Calculations on K5H4F (R-3m) with SevenNet-l3i5 (machine-learned potential) yield a conventional cell volume (hexagonal axes) of 672.6 Å³, a number of atoms in the cell of 30 and a volume per atom of 22.42 Å³. With r²SCAN, we obtain for Y$_{2}$RuO$_{6}$ (P-3m1, No. 164) a unit cell volume of 106.0 Å³ and a number of atoms in the cell of 9. Calculations on Cu$_{2}$V$_{4}$O$_{11}$ (C2/m, No. 12) with r²SCAN yield a unit cell volume of 400.9 Å³, a number of atoms in the cell of 34 and a volume per atom of 11.79 Å³. Calculations on NiPt (R-3m, No. 166) with GGA-PBEsol yield a conventional cell volume (hexagonal axes, 6 atoms) of 78.69 Å³. Calculations on pyrite-type iron ditelluride (Pa-3, No. 205) with rev-vdW-DF2 yield a cell volume (Z = 4) of 244.5 Å³. Calculations on GeSi$_{2}$ (Cmcm, No. 63) with GGA-PBEsol yield a unit cell volume of 202.0 Å³ and a number of formula units Z of 4. Calculations on Cu$_{3}$GeO$_{4}$ (Cm, No. 8) with rev-vdW-DF2 yield a cell volume V (Z = 2) of 178.6 Å³ and a volume per atom of 11.16 Å³. With r²SCAN, we obtain for YRhBi$_{2}$ (P4/nmm, No. 129) a unit cell volume of 197.6 Å³, a number of atoms in the cell of 8 and a volume per atom of 24.70 Å³. With GGA-PBE, we obtain for TlSbSeS (R3m, No. 160) a unit cell volume (hexagonal axes) of 336.1 Å³ and a number of atoms in the cell of 12. Calculations on Ru$_{7}$Ni (Im-3m, No. 229) with GFN1-xTB (tight binding) yield a volume of the conventional unit cell of 235.3 Å³, a number of atoms in the cell of 16 and a volume per atom of 14.70 Å³. With GGA-PBEsol, we obtain for W$_{3}$CuAl$_{2}$ (P2/m, No. 10) a cell volume V of 87.80 Å³, a number of atoms in the cell of 6 and a volume per atom of 14.63 Å³. With r2SCAN+rVV10, we obtain for AgTi$_{2}$NbS$_{6}$ (R-3, No. 148) a cell volume (hexagonal axes, Z = 3) of 578.4 Å³. With HSE12, we obtain for Ag$_{2}$HgGeS$_{4}$ (I-42m, No. 121) a cell volume of 372.2 Å³ and a number of formula units Z of 2. With GGA-PBE, we obtain for LiBa$_{2}$IrGe$_{2}$ (P2$_{1}$, No. 4) a cell volume (12 atoms) of 330.5 Å³. Calculations on rock-salt CaSe (Fm-3m) with MACE-MPA-0+D3(BJ) (machine-learned potential) yield a conventional cell volume of 204.5 Å³ and a number of atoms in the cell of 8. With r2SCAN+D3(BJ)-ATM, we obtain for Ba$_{2}$ZnCd$_{3}$O$_{6}$ (C2, No. 5) a cell volume V of 365.9 Å³ and a number of formula units Z of 2.